crystal; symmetry; functional; remark; result
CsGdCoO3; Cmcm; r2SCAN+U; -; μ_0M 0.42 T
amorphous As40Te50Se10; -; r2SCAN+rVV10; "a learned potential made the glass; this method failed its lab check; its conductivities tend to be low"; Allen-Feldman thermal conductivity at 600 K 0.134 W/(m K)
LaCoIrO6; P312; r2SCAN+U; -; "E_above_hull 8 meV per atom; density 7.01 g/cc; ΔE_f with SOC -1.812 eV atom⁻¹"
MgTaIrZn; F-43m; DFT-PBEsol; -; lowest q = 0 optical phonon frequency ν_opt (minus sign if imaginary) 113.2 1/cm
MgMnV2O6; Cm; r2SCAN+U; -; volume per atom 12.6 Å3/atom
Nb2Sn3Te10; P-3m1; BEEF-vdW; -; volume per atom 32.1 Å3/atom
Ca2Au3Zn; Cm; DFT-r2SCAN; -; "modulus of elasticity in shear 22.0 GPa; Young's modulus 59.8 GPa; Poisson's ratio 0.36; density 9.39 g/cc; B 68.7 GPa; universal elastic anisotropy (A_U) 0.44"
AgSbO(SeO3)2; Cmcm; r2SCAN+rVV10; has imaginary modes; "minimum phonon frequency (negative if imaginary) -66 1/cm; upper limit of the phonon spectrum 879 1/cm; maximum longitudinal phonon frequency at the Gamma point 879 1/cm"
Ta3Nb2Mo; P21/m; DFT-r2SCAN; -; "ω_p 4.86 eV; √⟨v_F²⟩ 3.97 ×10⁵ m/s; bulk resistivity × electron mean free path 9.04 ×10⁻¹⁶ Ω m²; minimum plasma frequency 4.63 eV; ω_p,max 5.24 eV; product of bulk resistivity and mean free path (ρ_0λ) along the optimal axis 8.11 ×10⁻¹⁶ Ω m²"
WMoRu6; P-6m2; DFT-r2SCAN; -; "position of the reflectivity dip 700 nm; reflectance R(λ_dip) 61 %"
Rb5Cr2S6; C2/c; r2SCAN+rVV10; -; enthalpy of formation -1.19 eV atom⁻¹
La3Bi; Pm-3m; r2SCAN+rVV10; -; "interband imaginary permittivity ε″ at 3 eV 10; interband imaginary permittivity ε″ at 5 eV 8.1"
FeNi3Rh; Cmcm; DFT-r2SCAN; -; "iron 3d density of states at the Fermi energy per eV per iron atom 0.51; nickel 3d density of states at the Fermi energy per eV per nickel atom 0.98; rhodium 4d density of states at the Fermi energy per eV per rhodium atom 0.60"
CuNi2Si; P4/mmm; DFT-PBEsol; -; "v_t (polycrystal) 3.390 km/s; Debye characteristic temperature from elastic data 512.6 K"
In3O4; Fd-3m; DFT-r2SCAN; -; bulk modulus 142 GPa
CsGaSe2-mC16; -; r2SCAN+rVV10; -; "stabilisation energy of the self-trapped hole relative to the delocalised hole 0.17 eV; hole polaron level depth (ε_pol − E_VBM) 0.94 eV"